PET-MAD-S 1.6 (machine-learned potential) predicts that AgGaS2 [Amm2] has a unit cell volume of 156.1 Å³ and a number of formula units Z of 2. LDA predicts that PdCu [Pmmn] has a unit cell volume of 50.87 Å³ and a number of formula units Z of 2. r2SCAN gives SrLaAgS3 [Pnma] a unit cell volume of 577.2 Å³, a number of atoms in the cell of 24 and a volume per atom of 24.05 Å³. r²SCAN+rVV10 predicts that Ba2Sn2Bi [Immm] has a unit cell volume of 366.8 Å³ and a number of atoms in the cell of 10. HSE06 gives PdMn7 [Fm-3m] (remark: doubtful) a unit cell volume (Z = 4) of 548.0 Å³. PBE gives trirutile Li2CrF6 [P42/mnm] a unit cell volume of 195.3 Å³, a number of formula units Z of 2 and a volume per atom of 10.85 Å³. PBEsol gives ScAg2In4 [P4/mmm] a unit cell volume (Z = 1) of 150.1 Å³ and a volume per atom of 21.44 Å³. r2SCAN predicts that Ta3N2 [P63/mmc] has a unit cell volume of 122.3 Å³, a number of atoms in the cell of 10 and a volume per atom of 12.23 Å³. PBEsol predicts that ε-TiH2 [I4/mmm] has a unit cell volume of 41.76 Å³ and a number of atoms in the cell of 6. PBEsol predicts that Na4ZnCdS4 [I222] has a unit cell volume of 442.3 Å³ and a number of formula units Z of 2. optB88-vdW gives Sc2PBi [P63/mmc] a unit cell volume (Z = 2) of 180.0 Å³. rVV10 gives SrPb2I6 [C2/m] a unit cell volume of 782.7 Å³ and a number of atoms in the cell of 18.